Simulation summary

Sr$_{11}$Ru$_{10}$O$_{33}$ (P$\bar{1}$) by r²SCAN => elastic constant C$_{11}$ 279 GPa, elastic constant C$_{12}$ 94.0 GPa, elastic constant C$_{13}$ 114 GPa, elastic constant C$_{22}$ 295 GPa, elastic constant C$_{23}$ 94.9 GPa, elastic constant C$_{33}$ 269 GPa
Rb$_{2}$CuCr$_{4}$O$_{14}$·2H$_{2}$O (P$\bar{1}$) by r²SCAN => elastic constant C$_{11}$ 23.2 GPa, elastic constant C$_{12}$ 16.0 GPa, elastic constant C$_{13}$ 12.5 GPa, elastic constant C$_{22}$ 29.3 GPa, elastic constant C$_{23}$ 13.8 GPa, elastic constant C$_{33}$ 53.2 GPa
Sc$_{4}$Co$_{2}$NiGa (R$\bar{3}$m) by r²SCAN => elastic constant C$_{11}$ 186 GPa, elastic constant C$_{12}$ 60.9 GPa, elastic constant C$_{13}$ 47.7 GPa, elastic constant C$_{33}$ 199 GPa, elastic constant C$_{44}$ 61.8 GPa, elastic constant C$_{14}$ -11.3 GPa
Ba$_{6}$Bi$_{2}$AsN (P2$_{1}$/c) by r2SCAN+rVV10 => elastic constant C$_{46}$ 2.2 GPa
ScWMo (Imma) by r²SCAN => elastic constant C$_{11}$ 256 GPa, elastic constant C$_{12}$ 127 GPa, elastic constant C$_{13}$ 144 GPa, elastic constant C$_{22}$ 278 GPa, elastic constant C$_{23}$ 146 GPa, elastic constant C$_{33}$ 248 GPa
Mg8InBi6 (R-3) by r2SCAN+rVV10 => elastic constant C$_{11}$ 62.3 GPa, elastic constant C$_{12}$ 37.3 GPa, elastic constant C$_{13}$ 24.9 GPa, elastic constant C$_{33}$ 67.1 GPa, elastic constant C$_{44}$ 17.7 GPa, elastic constant C$_{14}$ -0.2 GPa
monoclinic Tl3Ca2UTe6 (#12) by r2SCAN+rVV10 => elastic constant C$_{46}$ 10.9 GPa
NiGaGe (F-43m) by r²SCAN => elastic constant C$_{11}$ 170 GPa, elastic constant C$_{12}$ 95.8 GPa, elastic constant C$_{44}$ 52.4 GPa
Fe$_{5}$Sb(PO$_{4}$)$_{6}$ (P1) by r2SCAN+U => elastic constant C$_{11}$ 185 GPa, elastic constant C$_{12}$ 115 GPa, elastic constant C$_{13}$ 115 GPa, elastic constant C$_{22}$ 204 GPa, elastic constant C$_{23}$ 106 GPa, elastic constant C$_{33}$ 219 GPa
ordered Mg$_{0.75}$Hg$_{0.25}$Se (Pmn2$_{1}$) by r2SCAN+rVV10 => elastic constant C$_{44}$ 13.5 GPa, elastic constant C$_{55}$ 13.4 GPa, elastic constant C$_{66}$ 14.7 GPa
CuInSiSe$_{4}$ (I$\bar{4}$) by r2SCAN+rVV10 => elastic constant C$_{11}$ 62.9 GPa, elastic constant C$_{12}$ 23.3 GPa, elastic constant C$_{13}$ 37.6 GPa, elastic constant C$_{33}$ 59.0 GPa, elastic constant C$_{44}$ 32.9 GPa, elastic constant C$_{66}$ 22.1 GPa
ErCoO$_{3}$ (Pnma) by r2SCAN+U => elastic constant C$_{11}$ 355 GPa, elastic constant C$_{12}$ 148 GPa, elastic constant C$_{13}$ 192 GPa, elastic constant C$_{22}$ 419 GPa, elastic constant C$_{23}$ 135 GPa, elastic constant C$_{33}$ 339 GPa
MgBeSn$_{2}$P$_{4}$ (I$\bar{4}$) by r²SCAN => elastic constant C$_{11}$ 103 GPa, elastic constant C$_{12}$ 52.4 GPa, elastic constant C$_{13}$ 52.2 GPa, elastic constant C$_{33}$ 113 GPa, elastic constant C$_{44}$ 50.9 GPa, elastic constant C$_{66}$ 51.0 GPa
Sr$_{3}$La$_{2}$YTe$_{6}$ (C2/m) by r2SCAN+rVV10 => elastic constant C$_{44}$ 54.7 GPa, elastic constant C$_{55}$ 22.6 GPa, elastic constant C$_{66}$ 18.1 GPa, elastic constant C$_{15}$ 17.0 GPa, elastic constant C$_{25}$ -9.4 GPa, elastic constant C$_{35}$ -7.9 GPa
Ba$_{2}$Ca$_{3}$Au$_{2}$ (C2/m) by r²SCAN => elastic constant C$_{44}$ 13.6 GPa, elastic constant C$_{55}$ 10.4 GPa, elastic constant C$_{66}$ 13.2 GPa, elastic constant C$_{15}$ 2.3 GPa, elastic constant C$_{25}$ -0.2 GPa, elastic constant C$_{35}$ 0.3 GPa
Mn5Sb(PO4)6 (P1) by r2SCAN+U => elastic constant C$_{45}$ 4.1 GPa, elastic constant C$_{46}$ -1.2 GPa, elastic constant C$_{56}$ -5.1 GPa
YMg$_{5}$Pt$_{6}$ (P2/m) by r²SCAN => elastic constant C$_{11}$ 213 GPa, elastic constant C$_{12}$ 101 GPa, elastic constant C$_{13}$ 77.2 GPa, elastic constant C$_{22}$ 201 GPa, elastic constant C$_{23}$ 89.9 GPa, elastic constant C$_{33}$ 227 GPa
FeNi3Rh2 (C2/m) by r²SCAN => elastic constant C$_{11}$ 391 GPa, elastic constant C$_{12}$ 161 GPa, elastic constant C$_{13}$ 129 GPa, elastic constant C$_{22}$ 315 GPa, elastic constant C$_{23}$ 158 GPa, elastic constant C$_{33}$ 350 GPa
IrSiSe (P2$_{1}$/c) by r²SCAN => elastic constant C$_{11}$ 264 GPa, elastic constant C$_{12}$ 85.0 GPa, elastic constant C$_{13}$ 92.6 GPa, elastic constant C$_{22}$ 344 GPa, elastic constant C$_{23}$ 85.9 GPa, elastic constant C$_{33}$ 288 GPa
Sc6Ru7Ga16 (Fm-3m) by r²SCAN => elastic constant C$_{11}$ 172 GPa, elastic constant C$_{12}$ 112 GPa, elastic constant C$_{44}$ 98.0 GPa
C$_{22}$H$_{16}$N$_{2}$O$_{2}$ (P$\bar{1}$) by r2SCAN+rVV10 => elastic constant C$_{45}$ -1.1 GPa, elastic constant C$_{46}$ 0.5 GPa, elastic constant C$_{56}$ 1.5 GPa
CeFeSi$_{2}$ (P$\bar{1}$) by r²SCAN => elastic constant C$_{44}$ 75.6 GPa, elastic constant C$_{55}$ 79.2 GPa, elastic constant C$_{66}$ 77.7 GPa, elastic constant C$_{14}$ -15.9 GPa, elastic constant C$_{15}$ -0.7 GPa, elastic constant C$_{16}$ -0.5 GPa
TiPd$_{5}$Zn$_{4}$ (P4/mmm) by r²SCAN => elastic constant C$_{11}$ 247 GPa, elastic constant C$_{12}$ 97.5 GPa, elastic constant C$_{13}$ 145 GPa, elastic constant C$_{33}$ 194 GPa, elastic constant C$_{44}$ 86.9 GPa, elastic constant C$_{66}$ 54.6 GPa
Y$_{2}$CoSb (P2$_{1}$/m) by r²SCAN => elastic constant C$_{11}$ 143 GPa, elastic constant C$_{12}$ 39.4 GPa, elastic constant C$_{13}$ 44.3 GPa, elastic constant C$_{22}$ 114 GPa, elastic constant C$_{23}$ 57.3 GPa, elastic constant C$_{33}$ 112 GPa